Calculated properties

compound & space group & theory & cell volume [Å³] & number of formula units Z & volume per atom [Å³] \\
\hline
Au$_{2}$AgCuIn$_{2}$ & P-4m2, no. 115 & r2SCAN & 125.9 & 1 & 20.99 \\